Calculations on monoclinic Mn3 O4 Sr1 in C2/c, monoclinic with r²SCAN+U yield a cell volume (128 atoms) of 1775 Å³.
With HSE06+D3, we obtain for O1-NiO$_{2}$ a cell volume of 30.30 Å³, a number of atoms in the cell of 3 and a volume per atom of 10.10 Å³.
Calculations on W6Mo in Fmmm with r2SCAN yield a cell volume (Z = 4) of 440.1 Å³.
Calculations on triclinic O11 Pb2 Se2 V2 in P-1, triclinic with PBE0 yield a cell volume (Z = 2) of 489.6 Å³.
Calculations on monoclinic Cd1 Mg1 S2 Te2 Zn2 in Cm, monoclinic with PBEsol yield a cell volume (16 atoms) of 409.4 Å³.
Calculations on hexagonal Ba5 Ga5 Sn1 in P-6m2, hexagonal with N12 yield a cell volume (11 atoms) of 330.4 Å³.
With r²SCAN+rVV10, we obtain for trigonal Al1 Ga2 N2 Sb1 in P3m1, trigonal a cell volume (6 atoms) of 97.01 Å³ and a volume per atom of 16.17 Å³.
Calculations on diamond-cubic Ge in Fd-3m with LDA yield a cell volume of 174.8 Å³ and a number of atoms in the cell of 8.
With PBEsol, we obtain for NiAs-type BaO in P63/mmc a cell volume of 79.45 Å³ and a number of formula units Z of 2.
Calculations on tetragonal Ga2 Nb3 in P4/mbm, tetragonal with r2SCAN yield a cell volume (10 atoms) of 167.4 Å³.
Calculations on rhombohedral Al1 Bi3 Se6 in R3m, rhombohedral with LDA yield a cell volume (hexagonal axes) of 762.9 Å³, a number of atoms in the cell of 30 and a volume per atom of 25.43 Å³.
Calculations on monoclinic Cd1 Ce3 K3 S8 in C2/m, monoclinic with r²SCAN+rVV10 yield a cell volume of 851.1 Å³ and a number of atoms in the cell of 30.
With PBEsol, we obtain for orthorhombic Ag3 Cu1 in Pmmn, orthorhombic a cell volume of 123.4 Å³, a number of atoms in the cell of 8 and a volume per atom of 15.43 Å³.
Calculations on cubic Al1 Ga1 Sb2 in F-43m, cubic with PET-OMAD-S (machine-learned potential) yield a cell volume of 1845 Å³ and a number of formula units Z of 16.
With SevenNet-0 (machine-learned potential), we obtain for cubic Au4 Pd1 Sr1 in F-43m, cubic a cell volume (24 atoms) of 500.6 Å³.
Calculations on cubic O6 Ra2 Te1 Zn1 in Fm-3m, cubic with LDA yield a cell volume of 541.0 Å³ and a number of formula units Z of 4.
Calculations on orthorhombic Lu1 Pd6 Sc3 Y2 in Immm, orthorhombic with HSE12s yield a cell volume of 472.0 Å³ and a number of formula units Z of 2.
With LDA, we obtain for triclinic Cd1 P3 Sb1 Si2 Zn1 in P1, triclinic a cell volume of 169.7 Å³, a number of formula units Z of 1 and a volume per atom of 21.22 Å³.
Calculations on monoclinic Bi1 Se4 Ta1 in Cm, monoclinic with PBE+D3(BJ) yield a cell volume of 300.7 Å³ and a number of atoms in the cell of 12.
Calculations on In3B2AlSb6 in C222 with SevenNet-0 (machine-learned potential) (remark: doubtful: it relaxed to a cell whose proportions differ from the given one's by over 8%) yield a cell volume of 671.2 Å³ and a number of formula units Z of 2.
Calculations on monoclinic Al3 In1 N3 Sb1 in Cm, monoclinic with MS-PBEl yield a cell volume of 258.7 Å³ and a number of atoms in the cell of 16.
Calculations on tetragonal As1 Ca2 Na2 P1 in P-4m2, tetragonal with PET-OMAD-S (machine-learned potential) yield a cell volume (6 atoms) of 157.0 Å³.
Calculations on rhombohedral C2 Ta1 Zr1 in R-3m, rhombohedral with r²SCAN-L yield a cell volume (hexagonal axes) of 144.4 Å³ and a number of formula units Z of 3.
With SevenNet-l3i5 (machine-learned potential), we obtain for tetragonal Al1 N3 Sc2 in I4/mmm, tetragonal a cell volume of 127.9 Å³, a number of formula units Z of 2 and a volume per atom of 10.66 Å³.
With PET-OMat-S (machine-learned potential), we obtain for cubic perovskite CsMgF$_{3}$ a cell volume (5 atoms) of 77.00 Å³.
Calculations on tetragonal Au1 Ba1 Pt1 Zn2 in I4mm, tetragonal with HSE06 yield a cell volume of 224.5 Å³ and a number of formula units Z of 2.
Calculations on orthorhombic Ir10 Ta1 V1 in Imm2, orthorhombic with r2SCAN yield a cell volume (24 atoms) of 346.0 Å³ and a volume per atom of 14.42 Å³.
With r2SCAN, we obtain for Hf4PdN2 in Cmcm a cell volume (Z = 4) of 423.1 Å³ and a volume per atom of 15.11 Å³.
With HSE06, we obtain for trigonal Al1 Mg2 Y3 in P-3m1, trigonal a cell volume of 155.2 Å³, a number of atoms in the cell of 6 and a volume per atom of 25.86 Å³.
Calculations on monoclinic Fe2 Mg1 Mo2 Ni1 O8 in C2/m, monoclinic with r²SCAN+U yield a cell volume of 313.3 Å³, a number of atoms in the cell of 28 and a volume per atom of 11.19 Å³.
Calculations on TiTa2B4 in Immm with r2SCAN yield a cell volume of 141.2 Å³, a number of formula units Z of 2 and a volume per atom of 10.09 Å³.
With r²SCAN+U, we obtain for rhombohedral B3 Fe1 O6 in R-3c, rhombohedral a cell volume (hexagonal axes) of 659.4 Å³ and a number of atoms in the cell of 60.